At the WC level, tetragonal CuGaNi$_{2}$ (P4/mmm) (same cell size and shape as Ni$_{2}$CuSn) shows a density of states N(E) averaged over approximately E$_{F}$ ± 0.2 eV of 0.405 states/eV per atom and a max. atomic spin moment m$_{s}$ of 0.000 Bohr magnetons.
At the HSE06 level, monoclinic I$_{2}$O$_{2}$Pb$_{2}$Sr (C2/m) shows a computed bandgap energy of 3.29 eV.
According to r2SCAN shifted to the HSE06 gap with spin–orbit coupling, double perovskite MgO$_{6}$Sr$_{2}$U has a threshold energy for direct absorption of 1 per micrometer of 3.86 eV, a computed absorption onset relative to the band gap of 0.12 eV, a threshold energy for direct absorption of 10 per micrometer of 5.13 eV, a coefficient of direct absorption for 589 nm light of 0.00 per μm and an ideal solar cell efficiency for a 0.5 μm thick absorber with direct absorption only of 0.2 %.
According to r²SCAN, orthorhombic B$_{4}$MnZr$_{2}$ (Immm) has a mean atomic volume of 11.3 A^3/atom.
At the r²SCAN level, La3B2N3 (P2/m) shows a bulk resistivity times mean free path along the axis where the product is largest of 46.0 ×10⁻¹⁶ Ω m².
At the r2SCAN with spin–orbit coupling level, tetragonal CuFe$_{8}$ (I4/mmm) shows an orbital moment μ$_{L}$ of Cu for spins parallel to the c axis of 0.019 Bohr magnetons.
According to HSE06, Ba3ZnO4 (R-3c) has a computed smallest valence-to-conduction band separation at the same k-point of 3.50 eV and a computed E$_{g}$^SOC of 3.47 eV.
At the r2SCAN+rVV10 level, orthorhombic Ag$_{2}$Cl$_{2}$HgSe (Cmc2$_{1}$) shows a ΔE(VB1–VB2) of 0.14 eV.